First-principles data

We ran r2SCAN meta-GGA on SrCd₂ in P6/mmm, #191 and found that its unit cell volume is 89.04 Å³ and its number of formula units Z is 1.
When bromellite (beryllium oxide) is calculated with WC, the unit cell volume (4 atoms) is 28.00 Å³.